First-principles data

We ran PBEsol+DMFT at 600 K with a fixed double counting on Co4Pd (space group R-3m, no. 166) (double counting: fixed, bands: pbesol, kelvin: 600) and found that its smaller of the magnetic-ion shares of the valence and conduction band edge states in DMFT, taken as 0 when no gap exists or a wide band sets it is 0.00 %.

When Co3Ga12Mn (space group Amm2, no. 38) (double counting: fixed, bands: pbesol, kelvin: 600) is calculated with PBEsol+DMFT at 600 K with a fixed double counting, the smaller of the magnetic-ion shares of the valence and conduction band edge states in DMFT, taken as 0 when no gap exists or a wide band sets it is 0.00 %.

We ran PBEsol+DMFT at 600 K with a fixed double counting on CoRh2Sr2 (space group P-3m1, no. 164) (double counting: fixed, bands: pbesol, kelvin: 600) and found that its smaller of the magnetic-ion shares of the valence and conduction band edge states in DMFT, taken as 0 when no gap exists or a wide band sets it is 0.00 %.

When FeGa6La (space group P4/mmm, no. 123) (double counting: fixed, bands: r2scan, kelvin: 600) is calculated with r²SCAN+DMFT at 600 K with a fixed double counting, the smaller of the magnetic-ion shares of the valence and conduction band edge states in DMFT, taken as 0 when no gap exists or a wide band sets it is 0.00 %.

When full-Heusler Co2FeGa (double counting: fixed, kelvin: 600) is calculated with PBEsol+DMFT at 600 K with a fixed double counting, the smaller of the magnetic-ion shares of the valence and conduction band edge states in DMFT, taken as 0 when no gap exists or a wide band sets it is 0.00 %.

We ran PBEsol+DMFT at 600 K with a fixed double counting on Co4GaGeMn2 (space group R-3m, no. 166) and found that its smaller of the magnetic-ion shares of the valence and conduction band edge states in DMFT, taken as 0 when no gap exists or a wide band sets it is 0.00 % and its mean persistent Mn moment (DMFT) is 3.37 μ_B.

We ran r²SCAN+DMFT at 600 K with U = 5.5 eV on CrGa3N3V5 (space group C2/m, no. 12) (u: 5.5, double counting: following, bands: r2scan, kelvin: 600) and found that its smaller of the magnetic-ion shares of the valence and conduction band edge states in DMFT, taken as 0 when no gap exists or a wide band sets it is 0.00 %.

When PdTe (palladium monotelluride) (space group P42/mmc, no. 131) (double counting: fixed, bands: pbesol, kelvin: 600) is calculated with PBEsol+DMFT at 600 K with a fixed double counting, the smaller of the magnetic-ion shares of the valence and conduction band edge states in DMFT, taken as 0 when no gap exists or a wide band sets it is 0.00 %.